DFT results

r2SCAN+D3(BJ) run on C4H9NO4Se (Pc) finished: cell volume (Z = 2) = 367.4 Å³
r2SCAN run on monoclinic intermetallic Fe7Al (C2/m) finished: cell volume = 189.9 Å³, number of atoms in the cell = 16
r2SCAN run on L21 GdPd2In finished: cell volume = 313.6 Å³, number of atoms in the cell = 16
PET-MAD-S 1.6 (machine-learned potential) run on rhombohedral intermetallic Nb6Cu7 (R-3m) finished: cell volume (hexagonal axes) = 564.1 Å³, number of formula units Z = 3